Calculated properties

Compound	Space group	Case	Theory	Result
YbSb2S4	Pnma	(001) surface, ending in Sb over S and S	DFT-r2SCAN	outer atoms move out from slab middle (Sb) -0.20 Å
AlB2-type HfB<sub>2</sub>	P6/mmm	(10-11) surface plane, B-terminated, with Hf beneath	DFT-r2SCAN	outer atoms move out from slab middle (B) -0.11 Å